Computed values

With PET-OMAD-S (machine-learned potential), we obtain for ScPd6PbGe (space group No. 174) a unit-cell volume (Z = 1) of 145.2 Å³.